compound; symmetry; functional; result
cubic PdNi4Mo; F-43m, no. 216; r²SCAN; "Drude plasma frequency 3.11 eV; rms Fermi velocity ⟨v_F²⟩^(1/2) 2.29 ×10⁵ m/s; λ × ρ0 12.5 ×10⁻¹⁶ Ω m²; transport spin polarization Pt -2 %"
tetragonal Bi2CuSc; P4/nmm, no. 129; r²SCAN; "Drude plasma frequency 4.89 eV; rms Fermi velocity ⟨v_F²⟩^(1/2) 8.44 ×10⁵ m/s; λ × ρ0 18.9 ×10⁻¹⁶ Ω m²; plasma frequency along the direction where it is lowest 3.23 eV; plasma frequency along the direction where it is highest 5.54 eV; resistivity scaling figure of merit ρλ for the best axis 15.7 ×10⁻¹⁶ Ω m²"
tetragonal W2VTa5; I4/mmm, no. 139; r²SCAN; "Drude plasma frequency 4.50 eV; rms Fermi velocity ⟨v_F²⟩^(1/2) 3.71 ×10⁵ m/s; λ × ρ0 10.1 ×10⁻¹⁶ Ω m²; plasma frequency along the direction where it is lowest 4.48 eV; plasma frequency along the direction where it is highest 4.52 eV; resistivity scaling figure of merit ρλ for the best axis 9.91 ×10⁻¹⁶ Ω m²"
tetragonal Rh5Mg2B3; P4/mbm, no. 127; r²SCAN; "Drude plasma frequency 4.13 eV; rms Fermi velocity ⟨v_F²⟩^(1/2) 5.45 ×10⁵ m/s; λ × ρ0 17.1 ×10⁻¹⁶ Ω m²; plasma frequency along the direction where it is lowest 3.56 eV; plasma frequency along the direction where it is highest 5.09 eV; resistivity scaling figure of merit ρλ for the best axis 11.7 ×10⁻¹⁶ Ω m²"
orthorhombic Ga6Cu6Sr; Immm, no. 71; r²SCAN; "Drude plasma frequency 5.14 eV; rms Fermi velocity ⟨v_F²⟩^(1/2) 7.31 ×10⁵ m/s; λ × ρ0 14.6 ×10⁻¹⁶ Ω m²; plasma frequency along the direction where it is lowest 4.54 eV; plasma frequency along the direction where it is highest 5.95 eV; resistivity scaling figure of merit ρλ for the best axis 11.6 ×10⁻¹⁶ Ω m²"
trigonal HfY2As3; P-3m1, no. 164; r²SCAN; "Drude plasma frequency 3.89 eV; rms Fermi velocity ⟨v_F²⟩^(1/2) 7.41 ×10⁵ m/s; λ × ρ0 24.5 ×10⁻¹⁶ Ω m²; plasma frequency along the direction where it is lowest 2.89 eV; plasma frequency along the direction where it is highest 4.31 eV; resistivity scaling figure of merit ρλ for the best axis 20.0 ×10⁻¹⁶ Ω m²"
orthorhombic Zr; Ibam, no. 72; r²SCAN; "Drude plasma frequency 3.09 eV; rms Fermi velocity ⟨v_F²⟩^(1/2) 2.84 ×10⁵ m/s; λ × ρ0 15.5 ×10⁻¹⁶ Ω m²; plasma frequency along the direction where it is lowest 2.60 eV; plasma frequency along the direction where it is highest 3.45 eV; resistivity scaling figure of merit ρλ for the best axis 13.2 ×10⁻¹⁶ Ω m²"
hexagonal ZnRhSc; P-62m, no. 189; r²SCAN; "Drude plasma frequency 2.99 eV; rms Fermi velocity ⟨v_F²⟩^(1/2) 2.78 ×10⁵ m/s; λ × ρ0 17.0 ×10⁻¹⁶ Ω m²; plasma frequency along the direction where it is lowest 2.86 eV; plasma frequency along the direction where it is highest 3.22 eV; resistivity scaling figure of merit ρλ for the best axis 15.0 ×10⁻¹⁶ Ω m²"
tetragonal NiMo2B2; -; r²SCAN; "Drude plasma frequency 4.24 eV; rms Fermi velocity ⟨v_F²⟩^(1/2) 4.28 ×10⁵ m/s; λ × ρ0 12.3 ×10⁻¹⁶ Ω m²; plasma frequency along the direction where it is lowest 3.95 eV; plasma frequency along the direction where it is highest 4.37 eV; resistivity scaling figure of merit ρλ for the best axis 11.6 ×10⁻¹⁶ Ω m²"
monoclinic Al2Au3Ag; C2/m, no. 12; r²SCAN; "Drude plasma frequency 5.49 eV; rms Fermi velocity ⟨v_F²⟩^(1/2) 8.44 ×10⁵ m/s; λ × ρ0 14.6 ×10⁻¹⁶ Ω m²; plasma frequency along the direction where it is lowest 5.21 eV; plasma frequency along the direction where it is highest 5.74 eV; resistivity scaling figure of merit ρλ for the best axis 13.5 ×10⁻¹⁶ Ω m²"
tetragonal SnGa3Ni12; P4/mmm, no. 123; r²SCAN; "Drude plasma frequency 3.25 eV; rms Fermi velocity ⟨v_F²⟩^(1/2) 2.94 ×10⁵ m/s; λ × ρ0 16.8 ×10⁻¹⁶ Ω m²; plasma frequency along the direction where it is lowest 2.92 eV; plasma frequency along the direction where it is highest 3.40 eV; resistivity scaling figure of merit ρλ for the best axis 15.1 ×10⁻¹⁶ Ω m²"
tetragonal GaCuPt2Sr; I-4m2, no. 119; r²SCAN; "Drude plasma frequency 4.38 eV; rms Fermi velocity ⟨v_F²⟩^(1/2) 5.89 ×10⁵ m/s; λ × ρ0 16.7 ×10⁻¹⁶ Ω m²; plasma frequency along the direction where it is lowest 3.51 eV; plasma frequency along the direction where it is highest 4.75 eV; resistivity scaling figure of merit ρλ for the best axis 14.3 ×10⁻¹⁶ Ω m²"